Calculated properties

## RhPt (Pmmn)
DFT (PBEsol) results
unit cell volume (Z = 2): 57.07 Å³

## marcasite-type RuSb2 (Pnnm)
r2SCAN0 results
unit cell volume: 125.3 Å³
number of formula units Z: 2

## Ti₃C₂O₂ (R3̄m)
r2SCAN meta-GGA results
unit cell volume (hexagonal axes): 232.7 Å³
number of formula units Z: 3

## TiZr3S6Se2 (R-3m)
vdW-DF2 results
unit cell volume (hexagonal axes): 905.4 Å³
number of atoms in the cell: 36
volume per atom: 25.15 Å³